Calculated properties

- Cs<sub>3</sub>B<sub>3</sub>Se<sub>10</sub> (P-1): r²SCAN+rVV10 shifted to the HSE06 gap refractive index n at 10° from [100] (λ = 589 nm) 2.18, principal index of refraction at λ = 589 nm with vibration direction 26° from c 2.21, 589 nm refractive index along an indicatrix axis inclined at 42° to b 2.70
- Sr3Au3In8 (Immm): DFT (r2SCAN) worst-axis resistivity scaling figure of merit ρ<sub>0</sub> × λ 27.5 ×10⁻¹⁶ Ω m²
- Sr<sub>6</sub>Bi<sub>2</sub>PN (P2<sub>1</sub>/c): r²SCAN+rVV10 m<sub>h</sub>* (∥ b) 0.48 m0, hole mass 8° off the c-axis 0.62 m0, effective hole mass along a direction tilted 8° from the normal to the b–c plane 0.74 m0
- YSc<sub>2</sub>N<sub>3</sub> (Immm): hybrid DFT (HSE06) high-frequency dielectric constant 8.36, refractive index n 2.89, birefringence δ 0.039, electronic zero-frequency reflectivity R(0) 0.236, clamped-ion polarisability 12.7 Å³ per formula unit
- orthorhombic Ba2SiO4 (Pnma): G₀W₀@r²SCAN (with r²SCAN's spin-orbit coupling added) computed G0W0+SOC direct band gap 7.52 eV, computed energy difference between the lowest direct and fundamental quasiparticle gaps (G₀W₀ including spin–orbit coupling) 0.00 eV
- Ba<sub>3</sub>AlS<sub>4</sub>Br (Pnma), temperature: 300 K: r²SCAN+rVV10 a-axis phonon thermal conductivity κ<sub>ph</sub> 0.80 W/mK, κ<sub>lat</sub> (b axis) 0.96 W/mK, κ<sub>lat</sub> (c axis) 0.84 W/mK
- HfNb2N (P4/nmm): DFT (r2SCAN) Hf–N nearest-neighbor distance 2.17 Å, Nb–N nearest-neighbor distance 2.17 Å, distance between nearest niobium atoms 2.80 Å
- γ-ZrH (P4<sub>2</sub>/mmc): DFT (r2SCAN) free-carrier plasma frequency 3.91 eV, rms Fermi velocity ⟨v_F²⟩^(1/2) 4.22 ×10⁵ m/s, electrical resistivity times electron MFP 14.2 ×10⁻¹⁶ Ω m², minimum plasma frequency 3.19 eV, largest intraband plasma frequency 5.07 eV, ρ<sub>0λ</sub> along the best axis 8.83 ×10⁻¹⁶ Ω m²
- Si2SeS3 (Cm): DFT (r2SCAN) powder SHG coefficient 0.91 pm/V, maximum SHG coefficient d for parallel pump and harmonic polarizations 1.61 pm/V, Miller's delta 0.030 pm/V
- Mg2WMoO6 (P1): r²SCAN+U crystallographic density D<sub>x</sub> 6.39 g/cm³, formation energy ΔE<sub>cp</sub> relative to the most competing phases 58 meV/atom
- brucite-type Ni(OH)<sub>2</sub>(10-10) surface, outermost layer OH, subsurface Ni, from the bulk band edges: hybrid DFT (HSE06) E<sub>vac</sub> − E<sub>VBM</sub> 4.85 eV
- LaBr<sub>2</sub>I (Cmcm): DFT (r2SCAN) θ<sub>D</sub> from elastic constants 140.9 K
- ordered GaP<sub>0.6</sub>As<sub>0.4</sub> (Imm2): MACE-MPA-0 (machine-learned potential) bulk modulus K 77 GPa
- Ti<sub>2</sub>NbAl<sub>5</sub> (Pmmm): hybrid DFT (HSE06) average DOS within approximately ±0.2 eV of the Fermi level 0.256 states/eV per atom
- MgPd<sub>4</sub>Sb<sub>2</sub> (P4/mmm): DFT (r2SCAN) imaginary part of the interband dielectric function at 0.5 eV 57, imaginary part of the interband dielectric function at 0.75 eV 18, imaginary part of the interband dielectric function at 1 eV 7.7, imaginary part of the interband dielectric function at 1.25 eV 4.0, imaginary part of the interband dielectric function at 1.5 eV 2.6, imaginary part of the interband dielectric function at 2 eV 3.3
- YSc<sub>2</sub>InN<sub>4</sub> (P4/mmm): MACE-MPA-0 (machine-learned potential) (remark: without LO-TO splitting) highest phonon wavenumber at q = 0 (without LO–TO splitting) 491 cm^-1
- TmNiSi<sub>2</sub> (Cmcm): DFT (r2SCAN) real relative permittivity (n² − k²) at 633 nm 6.0, absorptive part ε<sub>2</sub> of the complex permittivity for 633 nm light 16
- In3Al2N2As3 (R3m): MACE-MPA-0 (machine-learned potential) elastic modulus C<sub>44</sub> 24.79 GPa, Poisson's ratio (Hill) 0.338, theoretical Vickers hardness (H<sub>v</sub>, empirical model) 4.159 GPa, v<sub>L</sub> (polycrystal) 4.706 km s⁻¹, polycrystalline shear wave velocity 2.329 km s⁻¹, θ<sub>D</sub> from elastic constants 280.8 K
- Hf<sub>2</sub>PdN (R3m): hybrid DFT (HSE06) computed energy gap 0.00 eV
- Rb<sub>3</sub>Hg<sub>2</sub>Cl<sub>5</sub>F<sub>2</sub> (I4/mmm): r²SCAN+rVV10 F 2p orbital occupancy per atom 5.8, centroid of the occupied F 2p PDOS (E<sub>VBM</sub> = 0) -2.29 eV
- Ti<sub>2</sub>TaN<sub>3</sub> (P6<sub>3</sub>/mmc): DFT (r2SCAN) bulk modulus K 316 GPa
- CaWSe<sub>4</sub> (I4<sub>1</sub>/a): PET-MAD-S 1.6 (machine-learned potential) elastic modulus C<sub>44</sub> 12.39 GPa, Poisson's ratio (Hill) 0.336, v<sub>L</sub> (polycrystal) 3.239 km s⁻¹, polycrystalline shear wave velocity 1.612 km s⁻¹, θ<sub>D</sub> from elastic constants 178.5 K
- LaSH (P6<sub>3</sub>/mmc): hybrid DFT (HSE06) CBM effective mass 0.37 m0
- Cu3O (P-31m): DFT (PBEsol) (remark: without LO-TO splitting) highest phonon wavenumber at q = 0 (without LO–TO splitting) 428 cm^-1